First-principles data

Crystal, Symmetry, System, Method, High-frequency dielectric constant ε_∞ used in the AMSET calculation
rhombohedral GaAlAsP, R3m, "temperature: 600, bands: hse06, carriers: holes, doping: 19", perturbation theory (r²SCAN), 9.0
tetragonal MgZnS₂, I4̄2d, "temperature: 600, bands: hse06, carriers: holes, doping: 19", perturbation theory (r²SCAN), 4.5
monoclinic Au₂SbAsTe₂, P2₁/c, "temperature: 600, bands: hse06, carriers: electrons, doping: 19", perturbation theory (r²SCAN), 33.1
rhombohedral In₂Te₂S, R3m, "temperature: 600, bands: hse06, carriers: holes, doping: 19", perturbation theory (r²SCAN), 8.9
rhombohedral InGeSe, R3̄m, "temperature: 600, bands: hse06, carriers: holes, doping: 19", perturbation theory (r²SCAN), 9.1
orthorhombic MgCdSb₄, F222, "temperature: 600, bands: hse06, carriers: electrons, doping: 19", perturbation theory (r²SCAN), 14.8
half-Heusler ZrPtSn, -, "temperature: 300, bands: hse06, carriers: holes, doping: 19", perturbation theory (r²SCAN), 15.6